Simulation summary

B3GaP4 in P3m1 was studied in r2SCAN, where its E_f equals -0.3 eV atom⁻¹.
Within r2SCAN+rVV10, CuZn2SbSe4 in I-42m is found to have an E_f of -0.4 eV atom⁻¹.